Simulation summary

Fe₂Co₅ [R3̄m] was studied in r²SCAN+rVV10, where its net magnetic moment equals 14.63 μB/formula unit.
Within r2SCAN, Rh₅InAl₄ [P4/mmm] is found to have a net magnetic moment of 0.00 μB/formula unit.